formula  symmetry  theory  result
magnesium nickel titanium nitride Mg2NiTi5N8  No. 12  r2SCAN  volume of the unit cell 644.5 Å³; number of formula units Z 4
potassium lanthanum terbium sulfide K3LaTb2S6  No. 12  r2SCAN  volume of the unit cell (24 atoms) 651.5 Å³
Sc4SiGe3  No. 8  HSE06  volume of the unit cell 299.9 Å³; number of atoms in the cell 16
Cs3At2IBr3Cl3  No. 8  PBEsol  volume of the unit cell (Z = 2) 896.5 Å³
BiSbS  P4/nmm  r2SCAN+rVV10  volume of the unit cell 154.6 Å³; number of formula units Z 2
rubidium potassium phosphide RbK2P  No. 221  PBEsol  volume of the unit cell (16 atoms) 624.6 Å³
AgBSe2  No. 122  HSE06  volume of the unit cell 305.1 Å³; number of atoms in the cell 16
cadmium vanadium oxide CdVO3  No. 2  rev-vdW-DF2  volume of the unit cell (10 atoms) 143.1 Å³
zirconium titanium selenide ZrTiSe4  No. 10  LDA  volume of the unit cell (6 atoms) 131.2 Å³; volume per atom 21.87 Å³
NiAs-type SnCu  P63/mmc  PET-OMat-S (machine-learned potential)  volume of the unit cell 77.63 Å³; number of formula units Z 2
Ir3Rh3Pt2Al8 intermetallic  No. 42  HSE06  volume of the unit cell 864.9 Å³; number of formula units Z 4; volume per atom 13.51 Å³
carbon dioxide  No. 20  r2SCAN  volume of the unit cell 187.9 Å³; number of atoms in the cell 24
Ba2SrPbSn4O12  No. 139  PBE  volume of the unit cell (40 atoms) 568.0 Å³
AuAgCu intermetallic  No. 107  r2SCAN+SOC  volume of the unit cell 92.23 Å³; number of atoms in the cell 6; volume per atom 15.37 Å³
cesium iron hydride Cs2FeH4  No. 139  PBEsol  volume of the unit cell (Z = 2) 322.7 Å³; volume per atom 23.05 Å³
Ru2RhAl3  P4/mmm  optB88-vdW  volume of the unit cell (6 atoms) 81.13 Å³
In2GaAs3  I-4m2  PET-OMat-S (machine-learned potential)  volume of the unit cell 331.9 Å³; number of formula units Z 2
SiSn  No. 194  SevenNet-l3i5 (machine-learned potential)  volume of the unit cell 92.32 Å³; number of formula units Z 2; volume per atom 23.08 Å³
strontium zirconium titanium oxide Sr2ZrTiO6  No. 225  SevenNet-l3i5 (machine-learned potential)  volume of the unit cell (40 atoms) 538.6 Å³
gold indium antimonide Au3In5Sb  No. 44  BEEF-vdW  volume of the unit cell (18 atoms) 476.3 Å³
lead metavanadate  No. 8  r2SCAN+rVV10  volume of the unit cell 228.6 Å³; number of formula units Z 2
potassium trichloride  No. 166  PET-OMAD-S (machine-learned potential)  volume of the unit cell (hexagonal axes) 456.9 Å³; number of formula units Z 3
strontium aluminum hafnium oxide SrAl2HfO6  No. 146  HSE06  volume of the unit cell (hexagonal axes) 316.0 Å³; number of atoms in the cell 30; volume per atom 10.53 Å³
FrGdPo2  R-3m  r2SCAN+rVV10  volume of the unit cell (hexagonal axes) 515.9 Å³; number of formula units Z 3